{"compound": "Pt3Si", "space_group": "P4/nmm", "method": "GGA-PBEsol", "unit cell volume [Å³]": 243.2, "number of formula units Z": 4}
{"compound": "InGa4", "space_group": "P4/nbm", "method": "GGA-PBEsol", "unit cell volume [Å³]": 201.0, "number of atoms in the cell": 10}
{"compound": "CSi5N8", "space_group": "I-4", "method": "GFN1-xTB (tight binding)", "unit cell volume [Å³]": 265.2, "number of formula units Z": 2}
{"compound": "C4H14Br4N2Pd", "space_group": "P21/c", "method": "r2SCAN+rVV10", "unit cell volume (Z = 2) [Å³]": 560.5, "volume per atom [Å³]": 11.21}
{"compound": "BaMn2P2", "space_group": "I4/mmm", "method": "MACE-MPA-0 (machine-learned potential)", "unit cell volume [Å³]": 185.5, "number of atoms in the cell": 10, "volume per atom [Å³]": 18.55}
{"compound": "Hf2Zr4CO5", "space_group": "P3m1", "method": "SevenNet-0 (machine-learned potential)", "unit cell volume [Å³]": 149.1, "number of formula units Z": 1, "volume per atom [Å³]": 12.42}
{"compound": "ZrHfCa2Sb4", "space_group": "P2/m", "method": "HSE", "unit cell volume (8 atoms) [Å³]": 224.1}
{"compound": "Sc7Tl3", "space_group": "Immm", "method": "r²SCAN", "unit cell volume [Å³]": 463.4, "number of atoms in the cell": 20, "volume per atom [Å³]": 23.17}
{"compound": "Al4RuMn3Mg4", "space_group": "Immm", "method": "MACE-MPA-0 (machine-learned potential)", "unit cell volume [Å³]": 451.1, "number of atoms in the cell": 24, "volume per atom [Å³]": 18.80}
{"compound": "MgZnBe2Te4", "space_group": "I-4", "method": "r²SCAN", "unit cell volume [Å³]": 425.9, "number of formula units Z": 2}
{"compound": "Mg56Si7N48Te", "space_group": "F222", "method": "r²SCAN", "unit cell volume [Å³]": 5143, "number of atoms in the cell": 448}
{"compound": "MgLa2SiO6", "space_group": "C2/m", "method": "GGA-PBEsol", "unit cell volume (20 atoms) [Å³]": 218.8}
{"compound": "AuKS2", "space_group": "P4/mbm", "method": "GGA-PBEsol", "unit cell volume [Å³]": 193.8, "number of atoms in the cell": 8}
{"compound": "SnGeF4", "space_group": "P2/c", "method": "optB86b-vdW", "unit cell volume [Å³]": 202.0, "number of formula units Z": 2, "volume per atom [Å³]": 16.83}
{"compound": "CdSrCs2I6", "space_group": "P-3m1", "method": "r2SCAN+rVV10", "unit cell volume [Å³]": 452.0, "number of formula units Z": 1}
{"compound": "GeC", "space_group": "P42/mnm", "method": "r²SCAN", "unit cell volume (8 atoms) [Å³]": 100.2}
{"compound": "KMgScTe3", "space_group": "Cmcm", "method": "r²SCAN", "unit cell volume [Å³]": 788.4, "number of atoms in the cell": 24}
{"compound": "rock-salt CdTe", "space_group": "Fm-3m", "method": "DFT-LDA", "unit cell volume (Z = 4) [Å³]": 207.4}
{"compound": "Ga2MgSSe3", "space_group": "P1", "method": "PBEsol+D3", "unit cell volume [Å³]": 164.0, "number of formula units Z": 1, "volume per atom [Å³]": 23.44}
{"compound": "AlPt9Zr2", "space_group": "P4/mmm", "method": "r²SCAN", "unit cell volume (Z = 1) [Å³]": 189.1, "volume per atom [Å³]": 15.76}
{"compound": "WMnCo2", "space_group": "Fm-3m", "method": "r²SCAN", "unit cell volume [Å³]": 202.7, "number of formula units Z": 4, "volume per atom [Å³]": 12.67}
{"compound": "GaAuZn2Te4", "space_group": "I-42m", "method": "r²SCAN", "unit cell volume (Z = 2) [Å³]": 468.2, "volume per atom [Å³]": 29.26}
{"compound": "VSbO5", "space_group": "P4/nmm", "method": "rVV10", "remark": "doubtful: it relaxed to a cell whose proportions differ from the given one's by over 8%", "unit cell volume (Z = 2) [Å³]": 190.1}
{"compound": "Sn15In16PtO56", "space_group": "R-3m", "method": "r²SCAN", "unit cell volume (hexagonal axes, 264 atoms) [Å³]": 3202}